DFT results

Compound & Symmetry & System & Theory & Remark & Result \\
\hline
Tl3MnAl2Te6 & C2/m & - & r2SCAN+rVV10 & - & states at the Fermi level 0.30 per eV per atom \\
Ba2GaGeN & P21/m & vacancy on the Ge sublattice, under the most favorable growth conditions for the defect & r2SCAN+rVV10 with HSE06 band edges & further charges may be stable & formation energy with Fermi level at valence band top (charge +3) 0.97 eV; formation energy with Fermi level at valence band top (charge +2) 0.37 eV; formation energy with Fermi level at valence band top (charge +1) 0.71 eV; formation energy with Fermi level at valence band top (charge 0) 1.08 eV \\
MnIn2SeS3 & P1 & at a temperature of 300 K & r2SCAN+rVV10 & - & lattice thermal conductivity within one 100 nm grain (a) 2.3 W/(m K); lattice thermal conductivity within one 100 nm grain (b) 2.5 W/(m K); lattice thermal conductivity within one 100 nm grain (c) 3.2 W/(m K) \\
SrGa2O4 & P21/c & N on O's site, site 4e at 0.15 0.24 0.08 & r2SCAN with HSE06 band edges & - & zero phonon line (hole capture at charge -1) 2.99 eV; relaxation energy (hole capture at charge -1) 1.12 eV; mean phonon energy (hole capture at charge -1) 50 meV; lower bound on the Huang Rhys factor (hole capture at charge -1) 22.3; classical barrier to nonradiative capture (hole capture at charge -1) 0.78 eV; emission peak if radiative (hole capture at charge -1) 1.87 eV \\